| Crystal | Symmetry | System | Functional | Remark | Solution energy E_sol (elemental solute reference) [eV] |
|---|---|---|---|---|---|
| AlB2Fe2 | Cmmm, #65 | isolated Si solute atom | r²SCAN | it replaces Al; with a chemical potential of -0.51 eV for the replaced atom | 0.35 |
| C4NSc8 | R-3m, #166 | isolated Cu solute atom | r²SCAN | it replaces C; with a chemical potential of -1.01 eV for the replaced atom | 0.30 |
| N3ScTi2 | Immm, #71 | isolated Te solute atom | r²SCAN | it replaces Ti; with a chemical potential of -2.86 eV for the replaced atom | 6.34 |
| AlC4Ti8 | I4/m, #87 | isolated Mg solute atom | r²SCAN | it replaces Al; with a chemical potential of -0.95 eV for the replaced atom | 0.03 |
| β-SV3 | - | isolated Si solute atom | r²SCAN | it replaces S; with a chemical potential of -2.64 eV for the replaced atom | -2.04 |
| AlCTi2 MAX phase | P6_3/mmc, #194 | isolated Ta solute atom | r²SCAN | it replaces Ti; with a chemical potential of -0.66 eV for the replaced atom | -0.49 |
| orthorhombic dimolybdenum carbide | - | dilute Mo-site Ti | r²SCAN | with a chemical potential of -0.08 eV for the replaced atom | -1.58 |
| Mg4Sn2Sr | P4_2/mnm, #136 | isolated Mn solute atom | r²SCAN | it replaces Mg; with a chemical potential of 0.0 eV for the replaced atom | 0.43 |
| B20 manganese monosilicide | P2_13, #198 | isolated P solute atom | r²SCAN | it replaces Si; with a chemical potential of -0.14 eV for the replaced atom | -0.23 |